First-principles data

## Y6CuAl2 intermetallic (space group P42/mnm, No. 136)
r2SCAN meta-GGA results
CIELAB lightness L*: 78
CIELAB red-green coordinate a*: -1
b* coordinate in CIELAB colour space: 4
metric chroma C*ab: 4

## C3H9N3O3 (space group P-1, No. 2)
r²SCAN+rVV10 results
distance between the nearest hydrogen and nitrogen atoms: 1.02 Å
distance between the nearest carbon and hydrogen atoms: 1.09 Å
distance between the nearest oxygen and nitrogen atoms: 1.24 Å
distance between the nearest carbon and nitrogen atoms: 1.32 Å

## La2Pd4Sn3Sb (space group P-4m2)
r2SCAN meta-GGA results
number of electrons in occupied 5d states per La atom: 2.0
occupied La 5d band center relative to the Fermi level: -2.23 eV
number of electrons in occupied 4f states per La atom: 0.2
occupied La 4f band center relative to the Fermi level: -1.69 eV
number of electrons in occupied 4d states per Pd atom: 9.3
occupied Pd 4d band center relative to the Fermi level: -3.40 eV

## strontium calcium telluride Sr2CaTe3 (space group P-3m1, No. 164), at 600 K
r²SCAN+rVV10 results
a-axis lattice thermal conductivity of a single 100 nm grain: 2.4 W m⁻¹ K⁻¹
intragrain lattice thermal conductivity along b for a grain size of 100 nm: 2.4 W m⁻¹ K⁻¹
c-axis lattice thermal conductivity of a single 100 nm grain: 2.4 W m⁻¹ K⁻¹

## CoSe2 (space group P-3m1)
r²SCAN+rVV10 results
orbital-resolved DOS at EF for Co 3d (eV⁻¹ per Co atom): 0.67
orbital-resolved DOS at EF for Se 4p (eV⁻¹ per Se atom): 0.46

## Ti5Ir6In intermetallic (space group Cmmm, No. 65)
r2SCAN meta-GGA results
absorptive part ε2 of the interband dielectric function averaged from 800 to 2500 nm: 25

## HfSeS (space group P3m1, No. 156), (0001) surface
band alignment in G0W0 (on r²SCAN's bands) results
G0W0 ionization potential of the most stable surface: 6.82 eV
E_vac − E_CBM (G_0W_0): 5.00 eV

## Sn2TeSe6 (space group C2/m), Te vacancy, in the growth that favours it most
r²SCAN+rVV10 with HSE06 band edges results
formation energy for EF in the middle of the band gap: 1.44 eV

## Li2S·5H2O (space group Cmcm)
r²SCAN+rVV10 shifted to the HSE06 gap results
refractive index at 589 nm for light polarized along a: 1.71
refractive index nb at 589 nm: 1.67
refractive index along the c axis at 589 nm: 1.73

## Fe5Sn (space group C2/m)
r2SCAN meta-GGA results
formation enthalpy: 0.04 eV atom⁻¹

## strontium hafnium titanium oxide Sr24Hf5TiO36 (space group P-3, No. 147), (10-10) surface
r2SCAN meta-GGA results
γ_surf: 1.04 J/m2

## Ca3AgIn12 intermetallic (space group P4/mmm, No. 123)
r2SCAN meta-GGA results
distance between the nearest silver and indium atoms: 3.14 Å
distance between nearest indium atoms: 3.14 Å
distance between the nearest calcium and indium atoms: 3.28 Å

## barium manganese germanide BaMnGe (space group P4/nmm, No. 129)
r2SCAN meta-GGA results
absorption cross section per unit volume of a small sphere in water from 400 to 700 nm: 14 μm²/μm³
absorption cross section per unit volume of a small sphere in water from 700 to 1350 nm: 3.6 μm²/μm³

## RhIr5 (space group P4/mmm)
r2SCAN meta-GGA results
g(EF): 0.90 per eV per atom

## potassium lithium bismuth oxide KLi6BiO6 (space group R-3m, No. 166)
r2SCAN meta-GGA results
frequency of the strongest IR mode: 500 cm⁻¹
absolute infrared intensity of the most intense band: 3706 km/mol
total intensity of the IR-active modes: 6936 km/mol
maximum polar-mode LO frequency ωLO: 679 cm⁻¹

## D019 Rh3Mo
r2SCAN meta-GGA results
superconducting gap parameter Δ: 0.16 meV
relative spread of SC gap values: 36 %
λL: 48 nm
coherence length: 340 nm
phonon-enhanced Sommerfeld coefficient: 12 mJ/(K² mol of formula units)
density of states at the Fermi level for both spins: 0.85 per eV per atom

## gallium molybdenum oxide GaMoO3 (space group P63/mmc, No. 194)
r²SCAN+U results
highest magnetic moment on any atom: 1.83 Bohr magnetons
volume magnetization μ0M: 0.00 T
magnetic energy difference ΔE = E_other − EFM (lowest-energy other order): -26 meV per magnetic atom

## vanadium disulfide (space group P-6m2, No. 187)
r²SCAN+D3(BJ) results
atomic volume: 17.9 Å^3/atom

## V3C2As (space group P63/mmc, No. 194)
r2SCAN meta-GGA results
electric field gradient Vzz at C: 0.51 ×10²¹ V/m²
asymmetry parameter of the electric field gradient at C: 0.00
electric field gradient Vzz at As: -11.5 ×10²¹ V/m²
asymmetry parameter of the electric field gradient at As: 0.00
modulus of the arsenic nuclear quadrupole coupling e²Qq/h: 86.8 MHz
highest As NQR frequency: 43.4 MHz

## Y2Ni4Ga3 intermetallic (space group Cmce, No. 64)
r2SCAN meta-GGA results
unscreened plasma frequency: 3.37 eV
rms band velocity at the Fermi level: 3.51 ×10⁵ m/s
ρ0λ product: 16.1 ×10⁻¹⁶ Ω m²
ωp,min: 3.16 eV
ωp,max: 3.73 eV
ρ × λ (best axis): 13.6 ×10⁻¹⁶ Ω m²

## TiSnSi2O7 (space group C2, No. 5)
LC-ωPBE results
theoretical band gap: 7.65 eV

## zirconium copper carbide Zr6CuC4 (space group Cmcm, No. 63)
r2SCAN meta-GGA results
ε2 at 3 eV excluding the intraband (Drude) term: 12
ε2 at 5 eV excluding the intraband (Drude) term: 9.2

## Ba2SrWO6 (space group C2/m), F on O's site, site 4i at 0.28 0 0.21
r²SCAN with HSE06 band edges results
remark: further charges may be stable
no. of unpaired e⁻ (charge +1): 0.00
no. of unpaired e⁻ (charge 0): 1

## DyMnGa intermetallic (space group P-62m, No. 189)
r2SCAN meta-GGA results
worst-axis resistivity scaling figure of merit ρ0 × λ: 172 ×10⁻¹⁶ Ω m²